According to r2SCAN+rVV10, TlGd₄Al₃Ta₂O₁₆ in P2₁/c (remark: the magnetic order is undecided) has a net magnetic moment of 0.00 μB/formula unit.

According to r2SCAN, RbMnZrS₃ (rubidium manganese zirconium sulfide) in Cmcm has a total magnetic moment per formula unit of 4.00 μB.

At the r2SCAN level, GaRhF6 in R-3 shows a magnetic moment of 0.00 μB/formula unit.

According to revTPSS, Mo₁₆Ga₇B₁₆ (molybdenum gallium boride) in Pmm2 has a magnetic moment of 0.00 μB per formula unit.

At the r2SCAN+U level, Ni₇Mn₂₃O₄₀ (nickel manganese oxide) in C2 shows a magnetic moment of 81.00 μB per formula unit.

At the r2SCAN+U level, CrWCl6 in P-31m shows a total magnetic moment of 0.00 μB/formula unit.

At the r2SCAN level, BiInO3 in Pna21 shows a magnetic moment of 0.00 μB/formula unit.

At the r2SCAN level, intermetallic TaNiGa in Pnma shows a net magnetisation of 0.00 μB per formula unit.